| Formula | Space group | Functional | Formation energy from the elements [eV/atom] |
|---|---|---|---|
| SnSrSiO$_5$ | C2/c | r2SCAN | -2.74 |
| PtNiCo$_4$Fe$_2$B$_4$ | Amm2 | PET-OMat-S (machine-learned potential) | -0.20 |
| Tl$_2$IF$_5$ | P-1 | r2SCAN+rVV10 | -1.69 |
| ZnCdSr | P4/nmm | PBEsol | -0.22 |